Crystal; Symmetry; Theory; Result
Co7Ti; Fm-3m; MACE-MPA-0 (machine-learned potential); unit-cell volume (32 atoms) 363.2 Å³
AlMgRh2; P4/mmm; DFT (r2SCAN); "unit-cell volume 55.16 Å³; number of formula units Z 1"
RbInI2; C2/c; DFT (PBEsol); "unit-cell volume 703.4 Å³; number of formula units Z 4; volume per atom 43.96 Å³"
AsB2P; P-4m2; DFT (r2SCAN); "unit-cell volume 50.56 Å³; number of formula units Z 1; volume per atom 12.64 Å³"
O4RbRe; I41/amd; DFT (r2SCAN); unit-cell volume (24 atoms) 517.0 Å³
Br8Mn3V; R-3m; r2SCAN+U+rVV10; "unit-cell volume (hexagonal axes) 957.6 Å³; number of formula units Z 3; volume per atom 26.60 Å³"
AlAs4Ge2Li; I-4; r2SCAN+rVV10; "unit-cell volume 359.4 Å³; number of atoms in the cell 16"
Co2O7P2; P21/c; DFT (r2SCAN); "unit-cell volume (Z = 2) 234.4 Å³; volume per atom 10.65 Å³"
Rb2InLuS4; P2/m; SevenNet-l3i5 (machine-learned potential); "unit-cell volume 210.2 Å³; number of formula units Z 1"
C16H22Br6F2As2Sn; P-1; PET-MAD-S 1.6+D3(BJ) (machine-learned potential); "unit-cell volume (Z = 1) 671.2 Å³; volume per atom 13.70 Å³"
N2TiZr; P-6m2; DFT (PBEsol); "unit-cell volume 42.28 Å³; number of atoms in the cell 4"
GeRb2Te4Zn; I-42m; hybrid DFT (HSE06); unit-cell volume (Z = 2) 562.9 Å³
zircon DyO4V; -; DFT-LDA; "unit-cell volume 305.3 Å³; number of formula units Z 4"
O4SiSn; P21; MACE-MPA-0 (machine-learned potential); "unit-cell volume 225.0 Å³; number of formula units Z 2"
CsCuF3; I4/mcm; DFT (r2SCAN); "unit-cell volume (20 atoms) 327.0 Å³; volume per atom 16.35 Å³"
TaW7; P4/mmm; DFT (r2SCAN); "unit-cell volume 129.4 Å³; number of formula units Z 1"
I4InNaRb2; P2/m; PET-MAD-S 1.6 (machine-learned potential); unit-cell volume (Z = 1) 347.5 Å³
SrAg; Pm-3m; DFT (r2SCAN); "unit-cell volume 59.25 Å³; number of atoms in the cell 2"
Au5Sn; R32; HISS; "unit-cell volume (hexagonal axes) 329.1 Å³; number of atoms in the cell 18"
AuSnP; C2; TM; "unit-cell volume (Z = 4) 260.8 Å³; volume per atom 21.74 Å³"
AsIPbSr; Pmm2; PBE+D3(BJ); "unit-cell volume 181.2 Å³; number of formula units Z 1"
K2CuF2Br2; C2/m; hybrid DFT (HSE06); "unit-cell volume 324.8 Å³; number of formula units Z 2"
PtSY2; Cmcm; DFT (r2SCAN); "unit-cell volume 351.8 Å³; number of atoms in the cell 16"
Ga3Ni2; P-3m1; PET-OMAD-S (machine-learned potential); "unit-cell volume 67.63 Å³; number of formula units Z 1"